| Compound | Theory | Binding energy between the layers [meV/Å^2] | d_interlayer [Å] | Interface dipole potential step [eV] |
|---|---|---|---|---|
| 2D heterostructure GeS/SnSe2 | r²SCAN+rVV10 | 16.3 | 3.29 | -0.123 |
| PtTeSe on Mo0.75W0.25S2 | r²SCAN+rVV10 | 16.15 | 3.363 | 0.042 |